Simulation summary

## Al4CO4 (aluminium tetraoxycarbide) [Cmc21]
DFT-r2SCAN results
shear elastic modulus: 73.1 GPa
modulus of elasticity: 186 GPa
Poisson's ratio: 0.27
ρ: 2.74 g cm⁻³
modulus of hydrostatic compression: 134 GPa
universal anisotropy factor AU: 0.27

## orthorhombic perovskite strontium zirconium trioxide [Pnma]
DFT-r2SCAN results
shear elastic modulus: 90 GPa
modulus of elasticity: 227 GPa
measured: Young's modulus = 170 GPa (perovskite)

## rock-salt ZrN [Fm-3m]
DFT-PBEsol results
shear elastic modulus: 161 GPa
modulus of elasticity: 404 GPa
measured: shear modulus = 157 GPa (cubic rocksalt), Young's modulus = 510 GPa (fcc)

## palladium aluminum selenide (Pd8Al2Se) [P4/mmm]
DFT-r2SCAN results
shear elastic modulus: 59.2 GPa
modulus of elasticity: 158 GPa
Poisson's ratio: 0.34
ρ: 9.76 g cm⁻³
modulus of hydrostatic compression: 164 GPa
universal anisotropy factor AU: 0.52

## strontium palladium arsenide (Sr2Pd6As3) [P-62m]
DFT-r2SCAN results
shear elastic modulus: 38.6 GPa
modulus of elasticity: 103 GPa
Poisson's ratio: 0.33
ρ: 8.06 g cm⁻³
modulus of hydrostatic compression: 99.6 GPa
universal anisotropy factor AU: 0.02

## calcium silver bismuth selenide (Ca2AgBiSe4) [P2/m]
r²SCAN+rVV10 results
shear elastic modulus: 28.1 GPa
modulus of elasticity: 72.8 GPa
Poisson's ratio: 0.29
ρ: 5.83 g cm⁻³
modulus of hydrostatic compression: 58.6 GPa
universal anisotropy factor AU: 0.42

## CuHg(SeO3)2 [P21/c]
DFT-r2SCAN results
shear elastic modulus: 14 GPa
modulus of elasticity: 37 GPa

## intermetallic Sc2Mg8Ag [P4/mmm]
DFT-r2SCAN results
shear elastic modulus: 26.1 GPa
modulus of elasticity: 66.0 GPa
Poisson's ratio: 0.26
ρ: 2.61 g cm⁻³
modulus of hydrostatic compression: 46.5 GPa
universal anisotropy factor AU: 1.8

## Sr3Bi2 (tristrontium dibismuthide) [R-3]
r²SCAN+rVV10 results
shear elastic modulus: 18.2 GPa
modulus of elasticity: 45.4 GPa
Poisson's ratio: 0.25
ρ: 5.69 g cm⁻³
modulus of hydrostatic compression: 29.6 GPa
universal anisotropy factor AU: 0.08

## VRhIrZn [Pmm2]
DFT-r2SCAN results
shear elastic modulus: 89.3 GPa
modulus of elasticity: 238 GPa
Poisson's ratio: 0.33
ρ: 12.6 g cm⁻³
modulus of hydrostatic compression: 234 GPa
universal anisotropy factor AU: 1.3

## Fe3Co2B2 [Cmmm]
DFT-r2SCAN results
shear elastic modulus: 141 GPa
modulus of elasticity: 346 GPa

## barium indium arsenide (Ba3InAs3) [Cmce]
r²SCAN+rVV10 results
shear elastic modulus: 18 GPa
modulus of elasticity: 46 GPa

## intermetallic Ho3Pt4Al4 [Immm]
r²SCAN+rVV10 results
shear elastic modulus: 35 GPa
modulus of elasticity: 96 GPa

## Sr3CaTe4 [Cmmm]
r²SCAN+rVV10 results
shear elastic modulus: 24.1 GPa
modulus of elasticity: 59.6 GPa
Poisson's ratio: 0.24
ρ: 4.72 g cm⁻³
modulus of hydrostatic compression: 37.8 GPa
universal anisotropy factor AU: 0.89

## Zr4SiC3 [P63/mmc]
DFT (LDA) results
shear elastic modulus: 139 GPa
modulus of elasticity: 339 GPa

## Hf3Si2As4 [Pmmn]
DFT-r2SCAN results
shear elastic modulus: 77 GPa
modulus of elasticity: 192 GPa

## intermetallic CaPtZnGa2 [Imm2]
DFT-r2SCAN results
shear elastic modulus: 25.3 GPa
modulus of elasticity: 68.7 GPa
Poisson's ratio: 0.36
ρ: 7.68 g cm⁻³
modulus of hydrostatic compression: 79.0 GPa
universal anisotropy factor AU: 0.45

## Y2FeRh2Ir2B4 [Fmmm]
DFT-r2SCAN results
shear elastic modulus: 118 GPa
modulus of elasticity: 298 GPa
Poisson's ratio: 0.26
ρ: 10 g cm⁻³
modulus of hydrostatic compression: 205 GPa
universal anisotropy factor AU: 0.17

## SrTb2S4 [Pnma]
DFT-r2SCAN results
shear elastic modulus: 33.4 GPa
modulus of elasticity: 84.8 GPa
Poisson's ratio: 0.27
ρ: 5.11 g cm⁻³
modulus of hydrostatic compression: 59.9 GPa
universal anisotropy factor AU: 0.29
measured: density = 5.16 g/cm³ (CaFe2O4 type, X-ray density)

## ordered Hf0.5Zr0.5C [R-3m]
DFT-r2SCAN results
shear elastic modulus: 183 GPa
modulus of elasticity: 436 GPa

## beta-platinic oxide [Pnnm]
DFT-r2SCAN results
shear elastic modulus: 99 GPa
modulus of elasticity: 261 GPa

## NbSnSb [Fmmm]
DFT-r2SCAN results
shear elastic modulus: 73.9 GPa
modulus of elasticity: 182 GPa
Poisson's ratio: 0.23
ρ: 8.34 g cm⁻³
modulus of hydrostatic compression: 113 GPa
universal anisotropy factor AU: 0.05

## NbRhGe [Pnma]
r²SCAN+rVV10 results
shear elastic modulus: 102 GPa
modulus of elasticity: 267 GPa

## OsP4 (osmium tetraphosphide) [C2221]
DFT-r2SCAN results
shear elastic modulus: 126 GPa
modulus of elasticity: 303 GPa

## calcium ruthenium iridium oxide (Ca2RuIrO6) [P21/c]
DFT-r2SCAN results
shear elastic modulus: 79 GPa
modulus of elasticity: 209 GPa

## intermetallic Ag4AuZn4 [I4/mmm]
DFT-r2SCAN results
shear elastic modulus: 22 GPa
modulus of elasticity: 61 GPa

## Ga2VO4 [Imma]
r²SCAN+U results
shear elastic modulus: 83 GPa
modulus of elasticity: 219 GPa

## intermetallic Nb3Ru2Au [P4/mmm]
DFT-r2SCAN results
shear elastic modulus: 73.4 GPa
modulus of elasticity: 198 GPa
Poisson's ratio: 0.35
ρ: 11.4 g cm⁻³
modulus of hydrostatic compression: 216 GPa
universal anisotropy factor AU: 0.45

## titanium germanide (Ti3Ge) [Cmcm]
DFT-r2SCAN results
shear elastic modulus: 58.6 GPa
modulus of elasticity: 153 GPa
Poisson's ratio: 0.30
ρ: 5.60 g cm⁻³
modulus of hydrostatic compression: 127 GPa

## lanthanum aluminum iridium oxide (La2AlIrO6) [P21/c]
DFT-r2SCAN results
shear elastic modulus: 69 GPa
modulus of elasticity: 184 GPa

## ordered NbSe0.25S1.75 [P-3m1]
r²SCAN+rVV10 results
shear elastic modulus: 31 GPa
modulus of elasticity: 77 GPa

## intermetallic Zr2Nb2Pt [I4/mmm]
DFT-r2SCAN results
shear elastic modulus: 51.1 GPa
modulus of elasticity: 138 GPa
Poisson's ratio: 0.35
ρ: 9.84 g cm⁻³
modulus of hydrostatic compression: 157 GPa
universal anisotropy factor AU: 0.04